{"compound": "LiAg3F6", "space_group": "R-3", "method": "r2SCAN", "conventional cell volume (hexagonal axes, 30 atoms) [Å³]": 378.0}
{"compound": "TaPt", "space_group": "Pmma", "method": "HSEsol", "conventional cell volume [Å³]": 63.07, "number of atoms in the cell": 4, "volume per atom [Å³]": 15.77}
{"compound": "HfTi2Al3", "space_group": "Cmmm", "method": "r2SCAN", "conventional cell volume (Z = 2) [Å³]": 203.6}
{"compound": "NaLi3Sr2S4", "space_group": "Cm", "method": "PET-MAD-S 1.6 (machine-learned potential)", "conventional cell volume [Å³]": 430.8, "number of formula units Z": 2}
{"compound": "SrAg11", "space_group": "I41/amd", "method": "r2SCAN", "conventional cell volume (48 atoms) [Å³]": 948.5}
{"compound": "Cs2AuAsBr6", "space_group": "Fm-3m", "method": "PET-MAD-S 1.6 (machine-learned potential)", "conventional cell volume [Å³]": 1304, "number of formula units Z": 4}
{"compound": "Ca2PdScO6", "space_group": "P21/c", "method": "r2SCAN", "conventional cell volume [Å³]": 236.8, "number of formula units Z": 2}
{"compound": "Ta3TiRu4", "space_group": "Im-3m", "method": "r2SCAN", "conventional cell volume [Å³]": 247.3, "number of atoms in the cell": 16, "volume per atom [Å³]": 15.46}
{"compound": "Li2AgCu2", "space_group": "I4/mmm", "method": "PET-MAD-S 1.6 (machine-learned potential)", "conventional cell volume [Å³]": 133.6, "number of formula units Z": 2}
{"compound": "In2AlNSb2", "space_group": "I-4m2", "method": "PET-OMAD-S (machine-learned potential)", "conventional cell volume [Å³]": 302.8, "number of atoms in the cell": 12}
{"compound": "C5H8Te3", "space_group": "C2/c", "method": "rVV10", "conventional cell volume (64 atoms) [Å³]": 960.4, "volume per atom [Å³]": 15.01}
{"compound": "Ca2AgSi2", "space_group": "Cmcm", "method": "r2SCAN", "conventional cell volume [Å³]": 457.0, "number of atoms in the cell": 20, "volume per atom [Å³]": 22.85}
{"compound": "NiAg2Zn3", "space_group": "P4/mmm", "method": "r2SCAN+SOC", "conventional cell volume (6 atoms) [Å³]": 85.25}
{"compound": "Ni", "method": "PBE", "conventional cell volume [Å³]": 43.61, "number of atoms in the cell": 4, "volume per atom [Å³]": 10.90}
{"compound": "AlB2As3", "space_group": "Cm", "method": "HSE06", "conventional cell volume [Å³]": 198.1, "number of atoms in the cell": 12}
{"compound": "AlIn3O6", "space_group": "R3", "method": "MACE-MPA-0 (machine-learned potential)", "conventional cell volume (hexagonal axes) [Å³]": 357.0, "number of formula units Z": 3, "volume per atom [Å³]": 11.90}
{"compound": "Ba4Zn2Sb3P", "space_group": "Cm", "method": "PBEsol", "conventional cell volume [Å³]": 656.4, "number of formula units Z": 2, "volume per atom [Å³]": 32.82}
{"compound": "BaBi2Cl8", "space_group": "C2/m", "method": "AM05", "conventional cell volume (Z = 2) [Å³]": 578.5}
{"compound": "CuGe", "space_group": "P63/mmc", "method": "PET-OMAD-S (machine-learned potential)", "conventional cell volume [Å³]": 60.06, "number of atoms in the cell": 4}
{"compound": "Be16Ge15SbAs32", "space_group": "P-4", "method": "r2SCANh", "conventional cell volume [Å³]": 1267, "number of formula units Z": 1}
{"compound": "wurtzite GeC", "method": "LDA", "conventional cell volume (Z = 2) [Å³]": 46.44}
{"compound": "KHF2", "space_group": "R-3m", "method": "LDA", "conventional cell volume (hexagonal axes) [Å³]": 185.9, "number of atoms in the cell": 12}
{"compound": "Co2AlGa2", "space_group": "P-3m1", "method": "r2SCAN", "conventional cell volume [Å³]": 66.55, "number of formula units Z": 1}
{"compound": "HfWN2", "space_group": "P3m1", "method": "PBE", "conventional cell volume (Z = 1) [Å³]": 53.23}